Computed values

C9H7NO2 [P21, monoclinic] | r2SCAN+rVV10 | E(VB) − E(VB−1) 0.00 eV
K3Nd3P4S16 [C2/c, monoclinic] | r2SCAN+rVV10 | E(VB) − E(VB−1) 0.00 eV
GaZrSbO6 [P42nm] | r²SCAN | E(VB) − E(VB−1) 0.31 eV
HgCdS2 [Pnma] | r2SCAN+rVV10 | E(VB) − E(VB−1) 0.06 eV
Pm4N2S3 [C2/m, monoclinic] | r²SCAN | E(VB) − E(VB−1) 0.68 eV
SrDyIO6 [P-31c, trigonal] | r²SCAN | E(VB) − E(VB−1) 0.00 eV
Sr6Cu(CN2)2N3 [P21/c, monoclinic] | r²SCAN | E(VB) − E(VB−1) 0.00 eV
YAuSe2 [Ima2] | r²SCAN | E(VB) − E(VB−1) 0.13 eV
Ba2HfF8 [Pnma] | r²SCAN | E(VB) − E(VB−1) 0.00 eV
K3LaSi2O7 [P63/mmc, hexagonal] | r²SCAN | E(VB) − E(VB−1) 0.00 eV
CdSe [P63/m] | r2SCAN+rVV10 | E(VB) − E(VB−1) 0.12 eV
Ca6Pb2NCl [Fm-3m, cubic] | r2SCAN+rVV10 | E(VB) − E(VB−1) 0.00 eV